* Ba4RhP in No. 12: r2SCAN+rVV10 vertical distance between the top and bottom atoms of a layer 3.26 Å, bulk interlayer spacing 7.61 Å, shortest interlayer contact 5.02 Å
* Cs4MnSbCl12 in No. 123: hybrid DFT (HSE06) calculated bandgap energy 0.91 eV
* PbNb3S6 in No. 193, positive charge carriers (holes): HSE06+SOC absolute Seebeck coefficient S(T = 300 K) at doping level N = 1e+18 cm⁻³ 12 μV K⁻¹, absolute Seebeck coefficient S(T = 300 K) at doping level N = 1e+19 cm⁻³ 12 μV K⁻¹, absolute Seebeck coefficient S(T = 300 K) at doping level N = 1e+20 cm⁻³ 11 μV K⁻¹, absolute Seebeck coefficient S(T = 300 K) at doping level N = 1e+21 cm⁻³ 9 μV K⁻¹
* MgZn3W4O16 in No. 3, conduction-band electrons: HSE06+SOC highest power factor normalised by the relaxation time at room temperature 5.4 ×10¹⁰ W/(m K² s), highest power factor normalised by the relaxation time at 600 K 13 ×10¹⁰ W/(m K² s), highest power factor normalised by the relaxation time at 900 K 17 ×10¹⁰ W/(m K² s)
* RbZn4As2P in No. 123: DFT (r2SCAN) n-type DOS effective mass 0.66 m₀, effective density of states in the conduction band at room temperature 1.3e+19 per cm³, E_CB2 − E_CB1 1.19 eV, hole effective mass mh* 0.52 m₀, mdh* 2.3 m₀, valence-band effective DOS at room temperature 8.7e+19 per cm³
* TiNbMnFe in No. 216: DFT (r2SCAN) interband ε2 at 3 eV 27, interband ε2 at 5 eV 16
* RbKSeS in No. 156: DFT (r2SCAN) (remark: without LO-TO splitting) highest phonon wavenumber at q = 0 (without LO–TO splitting) 358 cm⁻¹
* Mg17Al12 in No. 217: DFT (r2SCAN) (remark: metallic, and in good metals electrons carry most of the heat) electronic contribution to the thermal conductivity at room temperature (Wiedemann–Franz law) 48 W/m-K, Pugh's ratio B/G 2.01, longitudinal acoustic velocity 6.50 km/s, transverse acoustic velocity 3.56 km/s, Debye velocity 3.97 km/s, characteristic Debye temperature Θ 437 K, minimum lattice thermal conductivity κ_min 1.0 W/m-K